formula & space group & method & cell volume [Å³] & number of formula units Z \\
\hline
BeInAlTe$_{4}$ & I$\bar{4}$ & PBEsol & 419.6 & 2 \\